Simulation summary

r²SCAN+rVV10 predicts that ThTe3 [P21/m] (at 600 K) has a frequency below which heat is carried (50%) of 27 cm-1 and a frequency below which heat is carried (90%) of 68 cm-1.
r²SCAN predicts that Y₆WO₁₂ [R3̄] (at 600 K) has a frequency below which heat is carried (50%) of 62 cm-1 and a frequency below which heat is carried (90%) of 208 cm-1.